crystal; space group; functional; result
Fe4Al3 intermetallic; C2/m; r2SCAN meta-GGA; "unit cell volume (28 atoms) 349.2 Å³; volume per atom 12.47 Å³"
Ba4Mg3Sn20; R3m; r2SCAN meta-GGA; "unit cell volume (hexagonal axes) 2722 Å³; number of formula units Z 3; volume per atom 33.60 Å³"
strontium calcium bromide SrCa5Br12; C2/m; r2SCAN+rVV10; volume of the conventional unit cell (Z = 2) 1183 Å³
YBiC3N6; Cm; BLYP; "unit cell volume 313.7 Å³; number of atoms in the cell 22"
rubidium potassium sulfide RbKS5; Cm; DFT (PBEsol); unit cell volume (Z = 2) 421.5 Å³
Ta2N2PI; Pc; PET-OMAD-S (machine-learned potential); "unit-cell volume (Z = 2) 229.9 Å³; volume per atom 19.16 Å³"
Ga2STe2; Cc; r2SCAN meta-GGA; "volume of the unit cell 587.0 Å³; number of formula units Z 4"
CaAc2ZrTe6; P21/c; rev-vdW-DF2; "unit cell volume 686.6 Å³; number of atoms in the cell 20"